r²SCAN run on Y2S3 in Pnma finished: density = 4.20 g cm⁻³, energy relative to competing phases = 17 meV atom⁻¹, energy of cohesion = 5.81 eV/atom [observed: Y2S3 (P21/m): density = 3.82 g/cm³, cohesive energy = 5.91 eV per atom (heats of formation)]